{"compound": "SnPt5Mg2", "space_group": "Pbam, No. 55", "method": "r2SCAN meta-GGA", "average imaginary part of the interband relative permittivity (800–2500 nm)": 45}
{"compound": "YAu2Ga2", "space_group": "I4/mmm", "method": "r2SCAN meta-GGA", "average imaginary part of the interband relative permittivity (800–2500 nm)": 24}
{"compound": "Pt5AlP", "space_group": "P4/mmm", "method": "r2SCAN meta-GGA", "average imaginary part of the interband relative permittivity (800–2500 nm)": 25}
{"compound": "AgCuHf", "space_group": "P4/nmm, No. 129", "method": "r2SCAN meta-GGA", "average imaginary part of the interband relative permittivity (800–2500 nm)": 25}
{"compound": "Ga4RuY2Ge2", "space_group": "I4/mmm, No. 139", "method": "r2SCAN meta-GGA", "average imaginary part of the interband relative permittivity (800–2500 nm)": 27}
{"compound": "Zr3Co2CuAl3", "space_group": "P-62m", "method": "r2SCAN meta-GGA", "average imaginary part of the interband relative permittivity (800–2500 nm)": 35}
{"compound": "ZnCuLaSi2", "space_group": "I-4m2, No. 119", "method": "r2SCAN meta-GGA", "average imaginary part of the interband relative permittivity (800–2500 nm)": 26}
{"compound": "AlGa2Ir", "space_group": "Cmcm, No. 63", "method": "r2SCAN meta-GGA", "average imaginary part of the interband relative permittivity (800–2500 nm)": 30}
{"compound": "RhSr3Ge3", "space_group": "Cmcm, No. 63", "method": "r2SCAN meta-GGA", "average imaginary part of the interband relative permittivity (800–2500 nm)": 17}
{"compound": "Ta2HfB4", "space_group": "Immm, No. 71", "method": "r2SCAN meta-GGA", "average imaginary part of the interband relative permittivity (800–2500 nm)": 36}
{"compound": "Zn2MgBaGe2", "space_group": "P-3m1, No. 164", "method": "r2SCAN meta-GGA", "average imaginary part of the interband relative permittivity (800–2500 nm)": 18}
{"compound": "ZnAu4Ti", "space_group": "C2/m, No. 12", "method": "r2SCAN meta-GGA", "average imaginary part of the interband relative permittivity (800–2500 nm)": 25}
{"compound": "RuNb4S8", "space_group": "P63/mmc", "method": "r2SCAN meta-GGA", "average imaginary part of the interband relative permittivity (800–2500 nm)": 13}
{"compound": "Cu7Pt5", "space_group": "C222, No. 21", "method": "r2SCAN meta-GGA", "average imaginary part of the interband relative permittivity (800–2500 nm)": 56}
{"compound": "CuBaAs2", "space_group": "Fmm2, No. 42", "method": "r2SCAN meta-GGA", "average imaginary part of the interband relative permittivity (800–2500 nm)": 11}
{"compound": "Ga3Y2Ge", "space_group": "Pmm2, No. 25", "method": "r2SCAN meta-GGA", "average imaginary part of the interband relative permittivity (800–2500 nm)": 11}
{"compound": "RuFeCaSi2", "space_group": "I-4m2, No. 119", "method": "r2SCAN meta-GGA", "average imaginary part of the interband relative permittivity (800–2500 nm)": 22}
{"compound": "In2Sc6CO", "space_group": "Fm-3m, No. 225", "method": "r2SCAN meta-GGA", "average imaginary part of the interband relative permittivity (800–2500 nm)": 9.0}
{"compound": "NbTi3", "space_group": "Pmmn, No. 59", "method": "r2SCAN meta-GGA", "average imaginary part of the interband relative permittivity (800–2500 nm)": 41}
{"compound": "Pd4HfSc", "space_group": "C2/m, No. 12", "method": "r2SCAN meta-GGA", "average imaginary part of the interband relative permittivity (800–2500 nm)": 28}
{"compound": "Bi4AuPd15", "space_group": "P4/mmm, No. 123", "method": "r2SCAN meta-GGA", "average imaginary part of the interband relative permittivity (800–2500 nm)": 50}
{"compound": "LaAgZnAl", "space_group": "F-43m", "method": "r2SCAN meta-GGA", "average imaginary part of the interband relative permittivity (800–2500 nm)": 20}
{"compound": "GaPt4MgSc2", "space_group": "R-3m, No. 166", "method": "r2SCAN meta-GGA", "average imaginary part of the interband relative permittivity (800–2500 nm)": 42}
{"compound": "Zn5Zr4Y", "space_group": "P4/mmm, No. 123", "method": "r2SCAN meta-GGA", "average imaginary part of the interband relative permittivity (800–2500 nm)": 30}